| crystal | symmetry | functional | result |
|---|---|---|---|
| CaHgSn | P63mc, No. 186 | r2SCAN | mean interband ε2 from 800 to 2500 nm 16 |
| AmAgZnP2 | P3m1, No. 156 | r2SCAN | mean Bader basin volume (Am) 20.3 Å³; mean Bader basin volume (Ag) 19.0 Å³; mean Bader basin volume (Zn) 14.1 Å³; mean Bader basin volume (P) 22.6 Å³ |
| CaMoO4 | I41/amd | r2SCAN | electron Frohlich coupling 3.35; electron polaron binding 195 meV; electron polaron mass 2.6 m_e; hole Frohlich coupling 8.62; mean longitudinal polar phonon 55 meV |
| BaCaSn2O6 | R32, No. 155 | r2SCAN | formation energy -2.5 eV per atom |